Q: What does r2SCANh give for indium gallium selenide (InGaSe$_{3}$) (P6$_{1}$)?
A: The volume of the conventional unit cell (Z = 6) is 815.7 Å³ and the volume per atom is 27.19 Å³.